First-principles data

Au₆InSn (P4/mmm, #123) by r2SCAN => ε2 at 3 eV excluding the intraband (Drude) term 7.6, ε2 at 5 eV excluding the intraband (Drude) term 5.3
CaScAuSn (F-43m, #216) by r2SCAN => ε2 at 3 eV excluding the intraband (Drude) term 14, ε2 at 5 eV excluding the intraband (Drude) term 6.2
Mg2Pt4Cu2B (I4/mmm) by r2SCAN => ε2 at 0.5 eV excluding the intraband (Drude) term 77, ε2 at 0.75 eV excluding the intraband (Drude) term 42, ε2 at 1 eV excluding the intraband (Drude) term 23, ε2 at 1.25 eV excluding the intraband (Drude) term 16, ε2 at 1.5 eV excluding the intraband (Drude) term 18, ε2 at 2 eV excluding the intraband (Drude) term 16
Sr₅Zn₄Al (P4/mmm, #123) by r2SCAN => ε2 at 3 eV excluding the intraband (Drude) term 4.1, ε2 at 5 eV excluding the intraband (Drude) term 4.8